Simulation summary

Crystal & Symmetry & Method & Remark & Result \\
\hline
In2GaAlTe4 & C2 & r²SCAN+SOC & The undoped crystal's own electrons and holes change the coefficient by 10 μV/K or more up to 10¹⁹ per cm³ at 600 K and up to 10²⁰ at 900 K, and the second set's often at heavier doping and lower temperature too. Those values, of which some even have their sign reversed, hang on the gap, and on giving electrons and holes the same relaxation time. r2SCAN usually makes a gap too narrow. HSE06 gives these bands a gap of 0.70 eV & lowest principal conductivity over scattering time at 300 K without doping 0.00023 ×10¹⁸ per Ω m s; lowest principal conductivity over scattering time at 600 K without doping 0.073 ×10¹⁸ per Ω m s; lowest principal conductivity over scattering time at 900 K without doping 0.60 ×10¹⁸ per Ω m s \\
SiAsTe3 & R-3, no. 148 & HSE06+SOC & - & intrinsic conductivity per unit relaxation time (σ/τ) at T = 600 K 0.0013 ×10¹⁸ per Ω m s; intrinsic conductivity per unit relaxation time (σ/τ) at T = 900 K 0.043 ×10¹⁸ per Ω m s \\